When orthorhombic Ca2 Cu1 Mo1 N2 [Pmmm, orthorhombic] is calculated with MS1 (remark: another spin order may be lower), the total magnetic moment per formula unit is 2.40 μB.

When orthorhombic Co1 Fe1 Ni2 [Pmma, orthorhombic] is calculated with revPBE (remark: another spin order may be lower), the total magnetic moment per formula unit is 5.73 μB.